Calculated properties

r2SCAN+U gives triclinic Co3 F12 Li2 (P1, No. 1) an E_f of -2.26 eV/atom.
r2SCAN gives Ca3PbSn2 (P4/mmm) a flat-surface solar absorptance of 35 %, a negative of the ratio of the real to the imaginary part of the permittivity at 555 nm of 0.34, a R(555 nm) of 59 %, a variation of reflectance R with polarisation at 555 nm of 33 points and a second-highest principal plasma energy divided by the highest of 1.